At the optB88-vdW level, orthorhombic ordered SnS0.5Te0.5 (Pmc21) shows a unit cell volume (8 atoms) of 246.7 Å³.
At the SOGGA level, monoclinic SnSi6C (Pm) shows a unit cell volume (Z = 1) of 145.1 Å³.
According to SevenNet-l3i5 (machine-learned potential), CdAl4Sb4Se (R3m) has a unit cell volume (hexagonal axes) of 907.0 Å³, a number of formula units Z of 3 and a volume per atom of 30.23 Å³.
At the BLYP level, geikielite (MgTiO3) (R-3) shows a unit cell volume (hexagonal axes, Z = 6) of 322.5 Å³.
According to GGA-PBEsol, monoclinic strontium lutetium indium telluride Sr2LuInTe4 (P2/m) has a unit cell volume of 266.4 Å³ and a number of formula units Z of 1.
At the PET-OMat-S (machine-learned potential) level, AuCu3-type YIn3 (Pm-3m) shows a unit cell volume (Z = 1) of 101.3 Å³.
At the r2SCAN+rVV10 level, orthorhombic Ge4Se9 (Pca21) shows a unit cell volume of 1517 Å³, a number of atoms in the cell of 52 and a volume per atom of 29.17 Å³.
According to r2SCAN+rVV10, fcc PdH has a unit cell volume (Z = 4) of 68.16 Å³.
At the r²SCAN level, KTaO3 (Ima2) shows a unit cell volume (Z = 8) of 620.8 Å³.
At the PET-OMAD-S+D3(BJ) (machine-learned potential) level, triclinic C6H12S2 (P-1) shows a unit cell volume (40 atoms) of 377.7 Å³.
According to GGA-PBEsol, tetragonal Pt-Cu-Al compound Pt2CuAl (P4mm) has a unit cell volume of 55.94 Å³ and a number of formula units Z of 1.
According to r2SCAN+rVV10, tetragonal strontium neodymium aluminum oxide SrNdAlO4 (I4mm) has a unit cell volume (14 atoms) of 171.4 Å³.
According to PET-MAD-S 1.6 (machine-learned potential), TlAgSe (P4/nmm) has a unit cell volume (6 atoms) of 157.3 Å³.
According to PBE+D3(BJ), cubic cadmium carbide Cd2C (Fm-3m) has a unit cell volume (Z = 4) of 194.9 Å³.
According to EAM (force field), Ag has a unit cell volume (4 atoms) of 68.40 Å³ and a volume per atom of 17.10 Å³.
At the SevenNet-0 (machine-learned potential) level, Zn2AsI (I-42d) shows a unit cell volume of 459.9 Å³ and a number of formula units Z of 4.
At the HSE06 level, inverse Heusler Mn2CoSi (remark: doubtful) shows a unit cell volume (16 atoms) of 204.7 Å³ and a volume per atom of 12.80 Å³.
According to GGA-PBEsol, tetragonal Ca-Zn-Al compound CaZn3Al (I4mm) has a unit cell volume of 186.6 Å³ and a number of formula units Z of 2.
At the GGA-PBEsol level, wurtzite MgSe (P63mc) shows a unit cell volume of 104.6 Å³ and a number of formula units Z of 2.
According to r²SCAN, cubic nickel hafnium germanide Ni2HfGe (Fm-3m) has a unit cell volume of 217.6 Å³ and a number of atoms in the cell of 16.
According to HSE06, rhombohedral palladium lead fluoride PdPbF6 (R-3) (remark: doubtful: it relaxed to a cell whose proportions differ from the given one's by over 8%) has a unit cell volume (hexagonal axes) of 438.9 Å³ and a number of formula units Z of 3.
According to r²SCAN, CdPb5S2Se4 (P1) has a unit cell volume (12 atoms) of 333.6 Å³.
At the r2SCAN+U level, triclinic praseodymium nickel fluoride PrNiF6 (P-1) shows a unit cell volume (Z = 1) of 90.96 Å³ and a volume per atom of 11.37 Å³.
According to r²SCAN, C15 HfCo2 has a unit cell volume of 327.8 Å³ and a number of atoms in the cell of 24.